* KSrBiTeO<sub>6</sub> in P-1: r2SCAN heat of formation -1.81 eV per atom
* ScCr2Co in Pmma: r2SCAN heat of formation -0.11 eV per atom
* VRh<sub>6</sub>In in P4/mmm: RPA@PBEsol (remark: doubtful: it includes the strain energy of another functional's geometry) heat of formation -0.32 eV per atom
* Pb<sub>2</sub>In<sub>3</sub>PaTe<sub>6</sub> in C2/m: r2SCAN+rVV10 heat of formation -0.54 eV per atom
* Mg<sub>8</sub>PtGa<sub>2</sub> in C2/m: r2SCAN heat of formation -0.29 eV per atom
* In2SiS5 in C2/m: r2SCAN+rVV10 heat of formation -0.75 eV per atom
* SrCaLi2HfSe5 in Cm: PBEsol heat of formation -1.57 eV per atom
* La<sub>2</sub>Ni<sub>3</sub>P<sub>4</sub> in P-4m2: r2SCAN heat of formation -1.10 eV per atom
* Cs3NaNb4O12 in Im-3m: r2SCAN heat of formation -2.57 eV per atom
* C<sub>18</sub>H<sub>8</sub>CuF<sub>4</sub>N<sub>2</sub>O<sub>4</sub> in P-1: r2SCAN+rVV10 heat of formation -0.39 eV per atom
* sulvanite Cu<sub>3</sub>NbSe<sub>4</sub>: LDA heat of formation -0.47 eV per atom
* Sr4Ag6AlGa in Fmm2: HSE06 heat of formation -0.26 eV per atom